monoclinic Ba$_{2}$Si$_{3}$O$_{8}$ (P2$_{1}$), $\mathrm{Cl_{O}}$, Wyckoff 2a (0.5, 0.36, 0.71), at the chemical potential limit that most favors the defect
functional: r2SCAN with HSE06 band edges
formation energy with Fermi level at valence band top (charge +1): 0.17 eV
formation energy with Fermi level at valence band top (charge 0): 4.65 eV
formation energy with Fermi level at valence band top (charge -1): 7.32 eV

orthorhombic CuAuIn$_{2}$S$_{4}$ (Fmm2), $\mathrm{S_{i}}$, under the most favorable growth conditions for the defect
functional: r2SCAN with HSE06 band edges
formation energy with Fermi level at valence band top (charge 0): 1.62 eV
formation energy with Fermi level at valence band top (charge -1): 3.54 eV
formation energy with Fermi level at valence band top (charge -2): 5.36 eV